DFT results

CuP2 (P21/c) was studied in r²SCANh, where its volume of the unit cell (Z = 4) equals 191.9 Å³.

Within PET-OMat-S (machine-learned potential), Cu3TaAs2I2 (Cmm2) is found to have a volume of the unit cell (16 atoms) of 411.9 Å³.

Sc3Mg3IrGe2 (P-62m) was studied in DFT (r2SCAN), where its volume of the unit cell (9 atoms) equals 171.5 Å³.

Ti4GaC2Sb (P-6m2) was studied in DFT (r2SCAN), where its volume of the unit cell (Z = 1) equals 114.1 Å³.

Within DFT (PBEsol), Ba2PdO2F2 (I4/mmm) is found to have a volume of the unit cell of 238.2 Å³, a number of formula units Z of 2 and a volume per atom of 17.01 Å³.

ZnSn2 (I4/mcm) was studied in r²SCAN+rVV10, where its volume of the unit cell equals 273.7 Å³ and its number of formula units Z equals 4.

Within DFT (r2SCAN), Nb5Mo4Cu (P4/mmm) is found to have a volume of the unit cell of 163.6 Å³, a number of atoms in the cell of 10 and a volume per atom of 16.36 Å³.

Within DFT (r2SCAN), B2 HfPd is found to have a volume of the unit cell (Z = 1) of 36.10 Å³.

Within DFT (r2SCAN), LaSnBi (Cmcm) is found to have a volume of the unit cell (Z = 4) of 379.6 Å³.

Within DFT (r2SCAN), MnV2S4 (C2/m) is found to have a volume of the unit cell of 242.9 Å³ and a number of formula units Z of 2.

Within r²SCAN+rVV10, TiSe2 (Pa-3) is found to have a volume of the unit cell of 249.2 Å³ and a number of formula units Z of 4.

Within r²SCAN+rVV10, cubic KCaF3 is found to have a volume of the unit cell of 84.90 Å³, a number of formula units Z of 1 and a volume per atom of 16.98 Å³.

CsCl-type SiRu (Pm-3m) was studied in MACE-MPA-0 (machine-learned potential), where its volume of the unit cell equals 25.23 Å³, its number of atoms in the cell equals 2 and its volume per atom equals 12.61 Å³.

Within vdW-DF-C09, GaB3N3Sb (Pmm2) is found to have a volume of the unit cell of 141.2 Å³ and a number of formula units Z of 1.

MgCu6O7 (C2/m) was studied in DFT (PBEsol), where its volume of the unit cell (Z = 2) equals 256.6 Å³.

Within DFT (PBEsol), MgCd2Zn2Te5 (Imm2) is found to have a volume of the unit cell of 629.1 Å³ and a number of formula units Z of 2.

Within DFT (r2SCAN), Ba2PbO4 (Pbam) is found to have a volume of the unit cell of 250.7 Å³, a number of atoms in the cell of 14 and a volume per atom of 17.90 Å³.

Within Stillinger-Weber (force field), CdHg3SeS3 (R3m) is found to have a volume of the unit cell (hexagonal axes, 24 atoms) of 618.3 Å³.

Within DFT (LDA), TiIrGe (P63/mmc) is found to have a volume of the unit cell (Z = 2) of 86.36 Å³.

Within r²SCAN+rVV10, IrNiCuAl (F-43m) is found to have a volume of the unit cell (Z = 4) of 195.8 Å³.

Cs2Ru2Fe2O7 (P-1) was studied in PBE+U, where its volume of the unit cell (13 atoms) equals 315.1 Å³.

Within GFN1-xTB (tight binding), 24R-SiC (R3m) is found to have a volume of the unit cell (hexagonal axes) of 541.6 Å³, a number of formula units Z of 24 and a volume per atom of 11.28 Å³.

Within PET-OMat (a learned potential that was trained on PBE), at its own relaxed structure and not DFT's, TiAl3-type VPt3 is found to have a volume of the unit cell (Z = 2) of 119.4 Å³.

Within DFT (PBEsol), PdCo2Si6 (P-3m1) is found to have a volume of the unit cell of 121.5 Å³ and a number of formula units Z of 1.

Within PET-OMat-S (machine-learned potential), Sb7AlN4P4 (P3m1) is found to have a volume of the unit cell of 411.3 Å³ and a number of atoms in the cell of 16.

Within DFT (r2SCAN), MgCuIn (Pnma) is found to have a volume of the unit cell of 221.3 Å³ and a number of formula units Z of 4.

Ca4Au2S (P21/m) was studied in DFT (PBEsol), where its volume of the unit cell equals 383.6 Å³ and its number of formula units Z equals 2.

Within PET-OMat-S+D3(BJ) (machine-learned potential), Kr (Im-3m) is found to have a volume of the unit cell (2 atoms) of 104.4 Å³.

CuBe2AlS4 (I-4) was studied in DFT (r2SCAN), where its volume of the unit cell equals 260.5 Å³ and its number of atoms in the cell equals 16.

La2Zn3InAl4 (P-4m2) was studied in DFT (r2SCAN), where its volume of the unit cell (Z = 1) equals 207.5 Å³.

BiNbBr8 (C2/m) was studied in PBE+D3(BJ), where its volume of the unit cell equals 643.1 Å³ and its number of formula units Z equals 2.

Within DFT (r2SCAN), antiperovskite La3AlC is found to have a volume of the unit cell (5 atoms) of 142.2 Å³.